Computed values

Within r²SCAN, tetragonal MgNi2RhN (space group #123) is found to have an average Bader charge of Mg of 1.60 e, an average Bader charge of Ni of 0.07 e, an average Bader charge of Rh of -0.55 e and an average Bader charge of N of -1.19 e.
the hexagonal BN(0001)/InGaSb2(100) [zincblende (110)] heterojunction was studied in r²SCAN+rVV10 with HSE06 band edges, where its VBO (BN − InGaSb2) equals -2.68 eV and its CBO (BN − InGaSb2) equals 2.72 eV.
tetragonal CsKCa2As2 (space group #99) was studied in SCAN, where its m_e* equals 0.26 mₑ.
Within r²SCAN with HSE06 band edges, Sn-site Sb in alpha-BaSn(PO4)2 is found to have a (+1/-1) defect level above the top of the valence band of 3.73 eV and a (+1/-1) defect level below the bottom of the conduction band of 2.21 eV.